When Bi substituting for Sn in UNi4Sn (space group F-43m) (1 in 4) is calculated with r²SCAN, the density of electronic states g(E) within roughly 0.4 eV on either side of the Fermi level is 0.861 states/eV per atom, the spin polarization ratio near the Fermi energy is 55.26 %, the net spin magnetisation per cell is 2.115 μB and the max. atomic spin moment ms is 1.934 μB.
When rhombohedral magnesium palladium oxide (MgPd4O8) (space group R-3m, no. 166) is calculated with r²SCAN, the density of electronic states g(E) within roughly 0.4 eV on either side of the Fermi level is 0.611 states/eV per atom.